DFT results

Compound, Space group, Method, Remark, Result
Fe3Mo2WGe3, P3m1, r2SCAN meta-GGA, -, total magnetic moment 0.00 μB/formula unit
LiMg2PS, P3m1, r2SCAN meta-GGA, -, total magnetic moment 0.00 μB per formula unit
Al3AgAs2Te2, P-4m2, HSE06 hybrid DFT, -, total magnetic moment 0.00 μB per formula unit
MoFe6Sr4O16, Fmm2, r2SCAN meta-GGA, -, net magnetic moment 0.00 μB/formula unit
AlFe2Mo, Fm-3m, DFT-LDA, not the ground state, net moment per formula unit 0.69 μB
In2Sn3S7, P21/m, r2SCAN+rVV10, -, total spin moment per formula unit 0.00 μB
WZnMg2O6, R3, r2SCAN meta-GGA, -, net magnetic moment 0.00 μB per formula unit
Sn4InV, P4/mcc, r2SCAN meta-GGA, -, total magnetic moment 0.00 μB per formula unit